First-principles data

compound  system  functional  remark  result
Si33.33O66.67 glass (at.%)  sulfur atom occupying an oxygen site, mean over sites  hybrid DFT (HSE06)  this method missed its lab check; a learned potential made the glass; HSE06 spreads holes too much in silica  vertical level above valence band (charge +2 to +1) 4.31 eV; vertical level below conduction band (charge +2 to +1) 3.19 eV; vertical level above valence band (charge +1 to 0) 2.96 eV; vertical level below conduction band (charge +1 to 0) 4.54 eV; vertical level above valence band (charge 0 to +1) 0.23 eV; vertical level below conduction band (charge 0 to +1) 7.26 eV
Al25Hf12.5O62.5 glass (at.%)  nickel atom occupying an aluminum site, mean over sites  hybrid DFT (HSE06)  this method missed its lab check; a learned potential made the glass; only 2 of 6 sites gave a value  vertical level above valence band (charge 0 to +1) -0.18 eV; vertical level below conduction band (charge 0 to +1) 5.91 eV
amorphous Al2O3  interstitial C, mean over sites  hybrid DFT (HSE06)  this method missed its lab check; a learned potential made the glass  vertical level above valence band (charge 0 to +1) 0.91 eV; vertical level below conduction band (charge 0 to +1) 4.55 eV; vertical level above valence band (charge -1 to 0) 2.02 eV; vertical level below conduction band (charge -1 to 0) 3.44 eV; vertical level above valence band (charge -2 to -1) 2.26 eV; vertical level below conduction band (charge -2 to -1) 3.21 eV